DFT results

Sn2NbTe2 [I4/mmm] / DFT-LDA / DOS near E_F (about ±0.2 eV): 0.579 states/eV per atom
LaCu2Sn3 [P6/mmm] / SG4 (remark: doubtful) / DOS near E_F (about ±0.2 eV): 0.441 states/eV per atom
Y2AlSi2 [Immm], +1% biaxial strain in the (001) plane, other dimensions held / MS2 / DOS near E_F (about ±0.2 eV): 0.464 states/eV per atom
La4Ag2O [I4/mmm], constrained to the La4Cu2O lattice / r2SCAN meta-GGA / DOS near E_F (about ±0.2 eV): 0.640 states/eV per atom